Calculated properties

r2SCAN gives Ca6ZnIn3 [#11] a zinc electric field gradient (V_zz) of 3.20 ×10²¹ V/m², a quadrupole asymmetry parameter for zinc of 0.37, an abs(C_Q) for Zn of 9.44 MHz and a highest NQR transition frequency for Zn of 2.76 MHz.
r2SCAN predicts that CaPt2Zn4 [P42/mnm] has a calcium electric field gradient (V_zz) of 1.64 ×10²¹ V/m², a quadrupole asymmetry parameter for calcium of 0.58, an abs(C_Q) for Ca of 1.62 MHz, a highest NQR transition frequency for Ca of 0.334 MHz, a zinc electric field gradient (V_zz) of 6.31 ×10²¹ V/m² and a quadrupole asymmetry parameter for zinc of 0.24.
r2SCAN gives Fe5ZnAl6 [#65] a zinc electric field gradient (V_zz) of 4.12 ×10²¹ V/m², a quadrupole asymmetry parameter for zinc of 0.13, an abs(C_Q) for Zn of 12.1 MHz and a highest NQR transition frequency for Zn of 3.63 MHz.
r2SCAN predicts that Pd5CuP [#123] has a copper electric field gradient (V_zz) of 0.73 ×10²¹ V/m², a quadrupole asymmetry parameter for copper of 0.00, an abs(C_Q) for Cu of 3.88 MHz, a highest NQR transition frequency for Cu of 1.94 MHz, a phosphorus electric field gradient (V_zz) of 0.65 ×10²¹ V/m² and a quadrupole asymmetry parameter for phosphorus of 0.00.